DFT results

Formula  Symmetry  Theory  Result
Au$_{2}$Zn$_{2}$Sn  P4/mbm, no. 127  r²SCAN  unscreened plasma energy of free electrons 7.30 eV; least unscreened plasma energy over polarisations 7.17 eV; lowest plasmon 12.26 eV; plasmonic quality −ε1/ε2 at 633 nm 1.6; sunlight absorbed by an opaque piece 18 %; daylight through a 10 nm film 17 %
Y$_{2}$RuInC  P4/mmm, no. 123  r²SCAN  unscreened plasma energy of free electrons 4.24 eV; least unscreened plasma energy over polarisations 3.92 eV; lowest plasmon 14.68 eV; sunlight absorbed by an opaque piece 46 %; daylight through a 10 nm film 24 %; width of hyperbolic range 0.00 eV
HgBiSb  I4mm, no. 107  r²SCAN+rVV10  unscreened plasma energy of free electrons 7.90 eV; least unscreened plasma energy over polarisations 5.04 eV; lowest plasmon 12.67 eV; plasmonic quality −ε1/ε2 at 633 nm 0.66; sunlight absorbed by an opaque piece 20 %; daylight through a 10 nm film 18 %
MgNi$_{3}$In$_{2}$  P6/mmm, no. 191  r²SCAN  unscreened plasma energy of free electrons 4.97 eV; least unscreened plasma energy over polarisations 3.33 eV; lowest plasmon 12.56 eV; plasmonic quality −ε1/ε2 at 633 nm 0.63; sunlight absorbed by an opaque piece 37 %; daylight through a 10 nm film 41 %
YSe2  P4/nmm  r²SCAN  unscreened plasma energy of free electrons 5.41 eV; least unscreened plasma energy over polarisations 0.22 eV; lowest plasmon 17.90 eV; sunlight absorbed by an opaque piece 48 %; width of hyperbolic range 1.72 eV
ScTi$_{5}$Ru$_{6}$  Immm, no. 71  r²SCAN  unscreened plasma energy of free electrons 4.64 eV; least unscreened plasma energy over polarisations 4.51 eV; lowest plasmon 10.93 eV; sunlight absorbed by an opaque piece 44 %; daylight through a 10 nm film 11 %; width of hyperbolic range 0.00 eV
Y6SnSb5  C2/m  r²SCAN+rVV10  unscreened plasma energy of free electrons 2.77 eV; lowest plasmon 14.84 eV; sunlight absorbed by an opaque piece 60 %; daylight through a 10 nm film 44 %; width of hyperbolic range 0.00 eV; mean interband ε2 from 800 to 2500 nm 16
CaNiPt  Imma  r²SCAN  unscreened plasma energy of free electrons 3.98 eV; least unscreened plasma energy over polarisations 3.68 eV; lowest plasmon 10.33 eV; plasmonic quality −ε1/ε2 at 633 nm 0.39; sunlight absorbed by an opaque piece 38 %; daylight through a 10 nm film 31 %
Pt$_{3}$AgZn$_{4}$  Pmmm, no. 47  r²SCAN  unscreened plasma energy of free electrons 7.15 eV; least unscreened plasma energy over polarisations 5.95 eV; lowest plasmon 17.37 eV; plasmonic quality −ε1/ε2 at 633 nm 0.76; sunlight absorbed by an opaque piece 29 %; daylight through a 10 nm film 38 %
YSe (yttrium monoselenide)  P6$_{3}$/mmc, no. 194  r²SCAN  unscreened plasma energy of free electrons 2.71 eV; least unscreened plasma energy over polarisations 2.00 eV; lowest plasmon 2.91 eV; width of clear window above plasmon 0.00 eV; plasmonic quality −ε1/ε2 at 633 nm 0.96; sunlight absorbed by an opaque piece 39 %
Nb2Ir2Au  P4/mbm  r²SCAN  unscreened plasma energy of free electrons 4.46 eV; least unscreened plasma energy over polarisations 4.27 eV; lowest plasmon 12.88 eV; sunlight absorbed by an opaque piece 43 %; daylight through a 10 nm film 18 %; width of hyperbolic range 0.00 eV
CoPdSb  P4/nmm  r²SCAN  unscreened plasma energy of free electrons 3.06 eV; least unscreened plasma energy over polarisations 2.33 eV; lowest plasmon 15.63 eV; plasmonic quality −ε1/ε2 at 633 nm 0.18; sunlight absorbed by an opaque piece 43 %; daylight through a 10 nm film 28 %
Ca$_{2}$Ir$_{2}$Si  C2/c, no. 15  r²SCAN  unscreened plasma energy of free electrons 2.48 eV; least unscreened plasma energy over polarisations 1.51 eV; lowest plasmon 13.77 eV; sunlight absorbed by an opaque piece 53 %; daylight through a 10 nm film 33 %; width of hyperbolic range 0.00 eV
BaIrSn  C2/m, no. 12  r²SCAN  unscreened plasma energy of free electrons 2.44 eV; least unscreened plasma energy over polarisations 1.14 eV; lowest plasmon 11.04 eV; sunlight absorbed by an opaque piece 52 %; daylight through a 10 nm film 34 %; width of hyperbolic range 0.00 eV
LuCu$_{5}$  F$\bar{4}$3m, no. 216  r²SCAN  unscreened plasma energy of free electrons 4.11 eV; lowest plasmon 9.73 eV; plasmonic quality −ε1/ε2 at 633 nm 0.21; sunlight absorbed by an opaque piece 34 %; daylight through a 10 nm film 25 %; mean interband ε2 from 800 to 2500 nm 41
SrPdSb  P$\bar{6}$m2, no. 187  r²SCAN+rVV10  unscreened plasma energy of free electrons 4.72 eV; least unscreened plasma energy over polarisations 3.03 eV; lowest plasmon 1.65 eV; interband onset 0.56 eV; width of clear window above plasmon 0.00 eV; sunlight absorbed by an opaque piece 50 %
Sc$_{5}$AgGa$_{4}$  P4/mmm, no. 123  r²SCAN  unscreened plasma energy of free electrons 2.89 eV; least unscreened plasma energy over polarisations 1.77 eV; lowest plasmon 13.78 eV; plasmonic quality −ε1/ε2 at 633 nm 0.07; sunlight absorbed by an opaque piece 42 %; daylight through a 10 nm film 21 %
Rh$_{2}$SbTe$_{2}$  P6$_{3}$/mmc, no. 194  r²SCAN+rVV10  unscreened plasma energy of free electrons 4.30 eV; least unscreened plasma energy over polarisations 3.11 eV; lowest plasmon 18.44 eV; plasmonic quality −ε1/ε2 at 633 nm 0.38; sunlight absorbed by an opaque piece 41 %; daylight through a 10 nm film 29 %
BaAgZn$_{3}$  Fmm2, no. 42  r²SCAN  unscreened plasma energy of free electrons 4.36 eV; least unscreened plasma energy over polarisations 3.53 eV; lowest plasmon 9.50 eV; plasmonic quality −ε1/ε2 at 633 nm 0.82; sunlight absorbed by an opaque piece 29 %; daylight through a 10 nm film 26 %
LaAlSn$_{2}$  P4/mmm, no. 123  r²SCAN  unscreened plasma energy of free electrons 6.07 eV; least unscreened plasma energy over polarisations 5.72 eV; lowest plasmon 13.48 eV; plasmonic quality −ε1/ε2 at 633 nm 0.89; sunlight absorbed by an opaque piece 25 %; daylight through a 10 nm film 22 %
TiPt$_{2}$Au  P4/mmm, no. 123  r²SCAN  unscreened plasma energy of free electrons 4.33 eV; least unscreened plasma energy over polarisations 3.48 eV; lowest plasmon 11.39 eV; sunlight absorbed by an opaque piece 44 %; daylight through a 10 nm film 13 %; width of hyperbolic range 0.00 eV
BaYAg$_{10}$  Pmmm, no. 47  r²SCAN  unscreened plasma energy of free electrons 4.63 eV; least unscreened plasma energy over polarisations 3.46 eV; lowest plasmon 7.53 eV; plasmonic quality −ε1/ε2 at 633 nm 1.5; sunlight absorbed by an opaque piece 27 %; daylight through a 10 nm film 49 %
Pb$_{8}$Te  I4/mmm, no. 139  r²SCAN  unscreened plasma energy of free electrons 6.27 eV; least unscreened plasma energy over polarisations 6.20 eV; lowest plasmon 13.07 eV; plasmonic quality −ε1/ε2 at 633 nm 0.59; sunlight absorbed by an opaque piece 24 %; daylight through a 10 nm film 16 %
MgPd$_{15}$Sb$_{4}$  P4/mmm, no. 123  r²SCAN  unscreened plasma energy of free electrons 2.91 eV; least unscreened plasma energy over polarisations 2.27 eV; plasmonic quality −ε1/ε2 at 633 nm 0.13; sunlight absorbed by an opaque piece 38 %; daylight through a 10 nm film 15 %; width of hyperbolic range 0.00 eV
ZrTa2Mo  Immm  r²SCAN  unscreened plasma energy of free electrons 5.86 eV; least unscreened plasma energy over polarisations 5.05 eV; lowest plasmon 13.59 eV; plasmonic quality −ε1/ε2 at 633 nm 0.09; sunlight absorbed by an opaque piece 38 %; daylight through a 10 nm film 24 %
IrPd$_{3}$Ge$_{4}$  Pm, no. 6  r²SCAN  unscreened plasma energy of free electrons 3.92 eV; least unscreened plasma energy over polarisations 2.94 eV; lowest plasmon 18.42 eV; sunlight absorbed by an opaque piece 46 %; daylight through a 10 nm film 22 %; width of hyperbolic range 0.00 eV
YSc$_{2}$Ag$_{3}$  P4/mmm, no. 123  r²SCAN  unscreened plasma energy of free electrons 4.73 eV; least unscreened plasma energy over polarisations 4.00 eV; lowest plasmon 11.15 eV; plasmonic quality −ε1/ε2 at 633 nm 0.41; sunlight absorbed by an opaque piece 40 %; daylight through a 10 nm film 50 %
Hf4Rh5In  P4/mmm  r²SCAN  unscreened plasma energy of free electrons 4.93 eV; least unscreened plasma energy over polarisations 1.96 eV; lowest plasmon 12.40 eV; plasmonic quality −ε1/ε2 at 633 nm 0.06; sunlight absorbed by an opaque piece 44 %; daylight through a 10 nm film 38 %
Ca$_{4}$Pt$_{3}$Bi$_{8}$  P$\bar{4}$m2, no. 115  r²SCAN+rVV10  unscreened plasma energy of free electrons 4.40 eV; least unscreened plasma energy over polarisations 1.69 eV; lowest plasmon 13.25 eV; plasmonic quality −ε1/ε2 at 633 nm 1.5; sunlight absorbed by an opaque piece 30 %; daylight through a 10 nm film 45 %
CaY$_{2}$CuAu$_{2}$In$_{3}$  Amm2, no. 38  r²SCAN  unscreened plasma energy of free electrons 4.09 eV; least unscreened plasma energy over polarisations 2.97 eV; lowest plasmon 12.47 eV; plasmonic quality −ε1/ε2 at 633 nm 0.34; sunlight absorbed by an opaque piece 39 %; daylight through a 10 nm film 29 %
Y8GeP3Te4  R-3m  r²SCAN+rVV10  unscreened plasma energy of free electrons 3.65 eV; least unscreened plasma energy over polarisations 2.67 eV; lowest plasmon 1.24 eV; width of clear window above plasmon 0.08 eV; sunlight absorbed by an opaque piece 63 %; daylight through a 10 nm film 52 %
Sr2Zn4Ga3Si  P-4m2  r²SCAN  unscreened plasma energy of free electrons 5.41 eV; least unscreened plasma energy over polarisations 4.03 eV; lowest plasmon 12.48 eV; plasmonic quality −ε1/ε2 at 633 nm 0.08; sunlight absorbed by an opaque piece 37 %; daylight through a 10 nm film 26 %